K5AuI3Br in Cm by GGA-PBEsol -> E_form -1.35 eV atom⁻¹
ZrMn6Sn6 in P6/mmm by r²SCAN -> volume per atom 18.8 Å³/atom
K3AsS3 in P213 by r2SCAN and r2SCAN+rVV10 (remark: signs depend on the cell's orientation) -> electronic contribution to the Pockels coefficient r41 0.17 pm/V
SnGe4Te5 in R3m by r2SCAN+rVV10 -> net magnetization 0.00 μB/atom
C8H28F6N2O4V2 in P-1, at 1 GPa by r2SCAN+D3(BJ) -> volume per atom 8.1 Å³/atom
ScCuAuIn in F-43m by r²SCAN -> E_form -0.51 eV atom⁻¹
MgSiAsP in I212121, at 600 K by r²SCAN -> κL ∥ a (within one 100 nm grain) 4.3 W m-1 K-1, intragranular κ_lat along the b axis (grain size 100 nm) 4.7 W m-1 K-1, lattice thermal conductivity κL of an individual 100 nm crystallite along the c axis 3.8 W m-1 K-1
CrB-type TaB(010)/rhombohedral Bi2Te2S(0001) stack by r2SCAN+rVV10 -> d_min (film–substrate) 2.73 Å
Li3MnAmN3 in R-3 by r²SCAN -> energy separation to the next valence band of the same spin 0.11 eV
CrFeIr6 in Pmma, 2 + 2 superlattice by r2SCAN+SOC (remark: not the ground state) -> net magnetization 0.58 μB/atom
Ca2Sn3O8 in P63mc by r²SCAN -> specific heat cv at 298 K 0.443 J g⁻¹ K⁻¹
kieserite-type MgSeO4·H2O in C2/c by r²SCAN -> elastic stiffness C44 26.9 GPa, elastic stiffness C55 40.0 GPa, elastic stiffness C66 23.4 GPa, elastic stiffness C15 -23.7 GPa, elastic stiffness C25 -8.5 GPa, elastic stiffness C35 -9.6 GPa
NaSr3FeO6 in R-3c by r2SCAN+U -> antiferromagnetic transition temperature 14 K, mean-field critical temperature 18 K, Weiss temperature θW -6.6 K, total magnon bandwidth W_mag 4.1 meV, highest magnon speed 1.6 km s⁻¹, magnon velocity (minimum) 1.2 km s⁻¹
RhSbS3 in P21/m by HSE -> computed E_gap 0.64 eV
LiYb4AuO8 in Cmmm by r2SCAN shifted to the HSE06 gap -> threshold energy for direct absorption of 1 per micrometer 3.88 eV, computed E_onset − Eg 0.04 eV, threshold energy for direct absorption of 10 per micrometer 3.96 eV, direct absorption coefficient at 589 nm 0.00 per μm, ideal solar conversion efficiency of a 0.5 micron thick PV cell without phonon-assisted absorption 0.1 %
Ag2CuGeS4 in I-4 by r²SCAN -> abs(CQ) for Ge 0.913 MHz, Ge NQR frequency ν_NQR (highest line) 0.152 MHz, zz component of the S electric-field-gradient tensor in its principal axis system 12.2 ×10²¹ V/m², quadrupole asymmetry parameter for sulfur 0.10, abs(CQ) for S 20.4 MHz, S NQR frequency ν_NQR (highest line) 10.2 MHz
Ni4IrPt3 in C2/m by r²SCAN -> elastic shear modulus 106 GPa, Young modulus 278 GPa, Poisson's ratio ν 0.31, calculated density 16.2 g/cc, modulus of hydrostatic compression 242 GPa, AU 0.52
MgHfPt2 in Fm-3m by r²SCAN -> 400–700 nm absorption cross section per volume of a sphere in water in the small-particle limit 32 μm²/μm³, 700–1350 nm absorption cross section per volume of a sphere in water in the small-particle limit 2.2 μm²/μm³
BaMn2V2O8 in I41/acd, at 300 K by r2SCAN+U -> κL 2.0 W m-1 K-1, lattice thermal conductivity κl in the absence of isotopic disorder 2.0 W m-1 K-1, phonon thermal conductivity κph in grains of size 100 nm 1.7 W m-1 K-1, lattice thermal diffusivity αL 0.82 mm²/s, constant-volume volumetric heat capacity ρc_v 2.41 MJ/(m³ K), specific-heat-weighted anharmonic phonon linewidth in percent of frequency 2.7
YGaTe2 in Amm2 by r²SCAN -> effective mass of electrons 0.11 m₀
NpOI in P4/nmm by r2SCAN+rVV10 -> average Bader charge of Np 2.02 e, average Bader charge of O -1.35 e, average Bader charge of I -0.68 e
Ba3MgGe2 in Ibam by r2SCAN+SOC -> r²SCAN energy gap with spin-orbit interaction 0.27 eV
wolframite-type FeNbO4, (010)-oriented surface, 2 O termination above Fe by r2SCAN+U -> change in distance of the outermost O atoms from the slab midplane on relaxation 0.00 Å
Zr3Sn in Pmmn by r²SCAN -> zz component of the Sn electric-field-gradient tensor in its principal axis system 3.96 ×10²¹ V/m², quadrupole asymmetry parameter for tin 0.98
a-O-Al-Hf (25 at.% Al and 12.5 at.% Hf, balance O), Cl_i center, mean over sites by HSE (remark: this method failed its lab check; a learned potential made the glass) -> U_eff = E(q+1) + E(q−1) − 2E(q) at q = 0 -0.65 eV
InAlPSb in P3m1, neutral Al_i center, 36-atom cell, from the pure elements by r2SCAN+SOC (remark: doubtful: it includes the strain energy of another functional's geometry) -> energy of formation 2.10 eV
elpasolite Cs2KAlF6 in Fm-3m by r²SCAN -> computed direct band gap 7.972 eV
MgCd4Se5 in R3m, (11-20)-oriented surface, MgCd4Se5 termination above MgCd4Se5, from the bulk band edges by HSE -> CBM depth below vacuum 4.54 eV
Cd4TeSe3 in P-43m, Te_Cd center by r2SCAN+rVV10 with HSE06 band edges -> ZPL energy for electron capture by the +1 charge state 0.79 eV, relaxation energy for electron capture in charge state +1 0.47 eV, average phonon energy ⟨ħω⟩ for electron trapping at a defect of charge +1 16 meV, HR factor S, lower limit (e⁻ capture, charge state +1) 30.4, configuration-coordinate crossing-point barrier for electron capture by the +1 charge state 0.05 eV
ScO2 in C2/m by HSE -> computed smallest direct band-gap energy Eg,dir 5.53 eV
Zr2CoRhBi2 in Pm by r²SCAN -> shortest Zr–Co bond length 2.65 Å, shortest Co–Bi bond length 2.67 Å, shortest Zr–Rh bond length 2.73 Å, shortest Rh–Bi bond length 2.75 Å
Mg5Pt2Ga5 in C2/m by r²SCAN -> E_form -0.45 eV atom⁻¹